Computed values

1. Cu2SnSeS2 in Cmc2_1, orthorhombic: r²SCAN+rVV10 conventional cell volume (Z = 4) 497.5 Å³
2. Mn16Rh15GaSi16 in Cm, monoclinic: r2SCAN meta-GGA conventional cell volume (96 atoms) 1338 Å³
3. DyFe4Si2 in Pmn2_1, orthorhombic: DFT (PBE) conventional cell volume 189.3 Å³, number of formula units Z 2
4. NbSe2 in P63/mmc: r²SCAN+rVV10 conventional cell volume (6 atoms) 131.7 Å³
5. PbGeAs2 in I-42d: LAK (remark: doubtful: it relaxed to a cell whose proportions differ from the given one's by over 8%) conventional cell volume (16 atoms) 470.1 Å³
6. Li2PdSi3 in P63/mmc: r2SCAN meta-GGA conventional cell volume 173.8 Å³, number of atoms in the cell 12
7. RbMnO2 in Pmmn, orthorhombic: r²SCAN+U+rVV10 conventional cell volume 113.8 Å³, number of formula units Z 2, volume per atom 14.22 Å³
8. Hf2Ir2Zn in P4/mbm, tetragonal: DFT (PBE) conventional cell volume (10 atoms) 183.9 Å³
9. Ti4Ir2Co in R-3m, rhombohedral: r²SCAN+rVV10 conventional cell volume (hexagonal axes, Z = 3) 331.3 Å³
10. Ca3Bi2 in P-3m1, trigonal: PBEsol+U conventional cell volume (Z = 1) 169.5 Å³, volume per atom 33.90 Å³
11. Na3AgCoO4 in P1, triclinic: r2SCAN meta-GGA conventional cell volume (9 atoms) 131.1 Å³
12. Hf3As4 in C2/m, monoclinic: SOGGA11 conventional cell volume 321.6 Å³, number of atoms in the cell 14, volume per atom 22.97 Å³